First-principles data

According to DFT-r2SCAN, Ti2GaSi3 in Amm2 has a cell volume V (Z = 2) of 174.7 Å³.
According to r2SCAN+rVV10, rhombohedral SnHfCl6 in R-3, rhombohedral has a volume of the unit cell (hexagonal axes, 24 atoms) of 641.3 Å³.
According to DFT-r2SCAN, germanium has a unit cell volume of 182.8 Å³ and a number of atoms in the cell of 8.
According to PET-OMat-S (machine-learned potential), cotunnite-type magnesium hydride has a volume of the conventional unit cell of 99.58 Å³ and a number of formula units Z of 4.
At the r2SCAN0 level, yavapaiite-type BaGeP2O8 shows a unit cell volume (Z = 2) of 308.9 Å³ and a volume per atom of 12.87 Å³.
According to SCAN, tetragonal ordered ZnTe0.25Se0.25S0.5 in P-42m, tetragonal has a conventional cell volume of 177.3 Å³ and a number of atoms in the cell of 8.
According to DFT-PBEsol, MgCdSe2 in P21/m has a unit cell volume of 193.6 Å³, a number of formula units Z of 2 and a volume per atom of 24.20 Å³.
At the DFT-r2SCAN level, monoclinic Hg2Ge2P3Sb in C2, monoclinic (remark: doubtful) shows a unit-cell volume of 391.6 Å³, a number of formula units Z of 2 and a volume per atom of 24.47 Å³.
At the SevenNet-0 (machine-learned potential) level, In2Al4AsPSb4 in Cm shows a unit cell volume of 700.3 Å³, a number of atoms in the cell of 24 and a volume per atom of 29.18 Å³.
According to DFT-HSE06, La2PdPtBi2 in P3m1 has a volume of the conventional unit cell (Z = 1) of 156.5 Å³ and a volume per atom of 26.08 Å³.
According to DFT-PBEsol, rhombohedral ordered PtRuGe0.5Si0.5 in R3m, rhombohedral has a cell volume V (hexagonal axes) of 549.6 Å³, a number of atoms in the cell of 36 and a volume per atom of 15.27 Å³.
According to vdW-DF2, rhombohedral ZrSn2Se6 in R-3, rhombohedral has a volume of the conventional unit cell (hexagonal axes, 27 atoms) of 801.8 Å³.